Within r2SCAN, Hf4C2GeZn (space group P-6m2, No. 187) is found to have a cell volume (8 atoms) of 128.5 Å³ and a volume per atom of 16.07 Å³.
antiperovskite Tm3InN was studied in r2SCAN, where its cell volume equals 103.8 Å³ and its number of formula units Z equals 1.
ScNbCo2Bi2 (space group R3m) was studied in PBEsol, where its cell volume (hexagonal axes, 18 atoms) equals 338.2 Å³.
Within HSE06, BeZn2SeTeS (space group Cm) is found to have a cell volume (24 atoms) of 522.1 Å³.
Within r2SCAN+D4, yuanjiangite (AuSn) is found to have a cell volume (4 atoms) of 90.92 Å³.
TlPbI2Br (space group P21/m) was studied in MACE-MPA-0 (machine-learned potential), where its cell volume equals 470.7 Å³ and its number of formula units Z equals 2.
Within r2SCAN+U, Ba24RuV7O40 (space group I-4m2) is found to have a cell volume (144 atoms) of 2526 Å³ and a volume per atom of 17.54 Å³.
YSc2InN4 (space group I-4m2, No. 119) was studied in r2SCAN, where its cell volume equals 201.0 Å³ and its number of atoms in the cell equals 16.
In2MoO3 (space group P3, No. 143) was studied in r2SCAN, where its cell volume equals 899.1 Å³, its number of atoms in the cell equals 54 and its volume per atom equals 16.65 Å³.
Cs2ZnSn3Se8 (space group P2_12_12_1, No. 19) was studied in B3LYP (remark: it relaxed far from the starting structure), where its cell volume equals 2263 Å³, its number of atoms in the cell equals 56 and its volume per atom equals 40.41 Å³.
Within MS2, hexagonal close-packed Zn is found to have a cell volume (2 atoms) of 27.91 Å³.
Sc2O2(SO4) (space group P-4, No. 81) was studied in r2SCAN, where its cell volume equals 103.3 Å³, its number of atoms in the cell equals 9 and its volume per atom equals 11.48 Å³.